First-principles data

- triclinic Hg₂Zn₂(SO₄)₃ [P1, triclinic]: r²SCAN volume of the conventional unit cell 289.8 Å³, number of formula units Z 1
- Ca2FeVO6 [P21/c]: r²SCAN+U unit cell volume 217.6 Å³, number of formula units Z 2
- tetragonal CsKTl₂Se₄ (cesium potassium thallium selenide) [I422, tetragonal]: r²SCAN conventional cell volume 520.6 Å³, number of formula units Z 2, volume per atom 32.54 Å³
- trigonal SrRuFeO₆ (strontium ruthenium iron oxide) [P312, trigonal]: GGA-PBEsol (remark: doubtful) unit-cell volume 115.0 Å³, number of formula units Z 1, volume per atom 12.78 Å³
- K2Cd2IrO6 [C2/m]: r²SCAN unit cell volume (22 atoms) 341.4 Å³, volume per atom 15.52 Å³
- hexagonal TiPdGe (titanium palladium germanide) [P6̄2m, hexagonal]: MS-PBEl volume of the unit cell (Z = 3) 139.4 Å³, volume per atom 15.49 Å³
- triclinic V₂Si₂O₇ [P1̄, triclinic]: r²SCAN+U cell volume 118.8 Å³, number of formula units Z 1
- tetragonal MgGeSi₂N₄ [I4̄, tetragonal]: GGA-PBEsol volume of the conventional unit cell 182.0 Å³, number of atoms in the cell 16
- orthorhombic BiSbO₂S [Cmcm, orthorhombic]: r²SCAN unit cell volume 340.0 Å³, number of formula units Z 4, volume per atom 17.00 Å³
- tetragonal Nb-Ru-Pd compound Nb₆RuPd [I4/mmm, tetragonal]: r²SCAN volume of the unit cell 273.1 Å³, number of atoms in the cell 16
- diamond cubic Si: DFT-LDA unit cell volume 157.6 Å³, number of atoms in the cell 8
- orthorhombic LuBiMoO₆ (lutetium bismuth molybdenum oxide) [Pca2₁, orthorhombic]: r²SCAN unit cell volume 481.3 Å³, number of formula units Z 4, volume per atom 13.37 Å³
- orthorhombic NaGaO₂ (sodium gallium oxide) [Pnma, orthorhombic]: r²SCAN+rVV10 cell volume (16 atoms) 170.6 Å³
- cubic Sb₂Ti₂O₇ [Fd3̄m, cubic]: GGA-PBEsol unit cell volume (Z = 8) 1047 Å³, volume per atom 11.90 Å³
- cubic perovskite SrNbO₃ [Pm3̄m, cubic]: r²SCAN cell volume 65.83 Å³, number of formula units Z 1
- NaRb3H4 [Pmmm]: PET-OMat-S (machine-learned potential) cell volume (8 atoms) 194.7 Å³